First-principles data

Task: estimate the PET-OMAD-S+D3(BJ) (machine-learned potential) result for a sheet of Al2SeS (P-3m1) (3 layers).
Answer: cleavage energy Ecl 0.44 J m-2

Task: estimate the PET-MAD-S 1.6+D3(BJ) (machine-learned potential) result for a free-standing 2D crystal of MoSTe (Cm, no. 8) (layer number N = 1).
Answer: cleavage energy Ecl 0.41 J m-2

Task: estimate the PBE+D3(BJ) result for a free-standing 2D crystal of CSSiZn (R3m, no. 160) (3-layer-thick film).
Answer: cleavage energy Ecl 0.52 J m-2

Task: estimate the PBE+D3(BJ) result for a free-standing 2D crystal of Se8SnTi3 (P-3m1, no. 164) (2-layer-thick film).
Answer: cleavage energy Ecl 0.50 J m-2

Task: estimate the PBE+D3(BJ) result for a free-standing 2D crystal of epsilon-InSe (3-layer-thick film).
Answer: cleavage energy Ecl 0.30 J m-2

Q: What does r2SCAN+D3(BJ) give for a sheet of SiH (P-3m1) (4 layers)?
A: The cleavage energy Ecl is 0.18 J m-2.

Task: estimate the PET-OMat-S+D3(BJ) (machine-learned potential) result for a sheet of As4S3Se3 (Cm) (1 layer).
Answer: cleavage energy Ecl 0.46 J m-2

Task: estimate the PBE+D3(BJ) result for a sheet of ZrTiSe4 (P2/m) (3 layers).
Answer: cleavage energy Ecl 0.53 J m-2

Q: What does PBE+D3(BJ) give for a free-standing 2D crystal of 4H-Se2Sn (2-layer-thick film)?
A: The cleavage energy Ecl is 0.37 J m-2.

Task: estimate the r2SCAN+D3(BJ) result for a free-standing 2D crystal of 3R-MoSe2 (4-layer-thick film).
Answer: cleavage energy Ecl 0.45 J m-2

Task: estimate the LDA result for a free-standing 2D crystal of CdCl2-type Cl2Ni (3-layer-thick film).
Answer: cleavage energy Ecl 0.15 J m-2

Q: What does PBE+D3(BJ) give for a free-standing 2D crystal of ordered Mg0.5Zn0.5I2 (P2/m, no. 10) (2-layer-thick film)?
A: The cleavage energy Ecl is 0.23 J m-2.

Q: What does PBE+D3(BJ) give for a sheet of Sb2Te3 (Pnma) (2 layers)?
A: The cleavage energy Ecl is 0.55 J m-2.

Task: estimate the PBE+D3(BJ) result for a sheet of TaHfSe4 (P2/m) (1 layer).
Answer: cleavage energy Ecl 0.53 J m-2

Q: What does PET-MAD-S 1.6+D3(BJ) (machine-learned potential) give for a free-standing 2D crystal of S2W (P63/mmc, no. 194) (2-layer-thick film)?
A: The cleavage energy Ecl is 0.51 J m-2.

Q: What does rev-vdW-DF2 give for a free-standing 2D crystal of romarchite (OSn) (2-layer-thick film)?
A: The cleavage energy Ecl is 0.42 J m-2.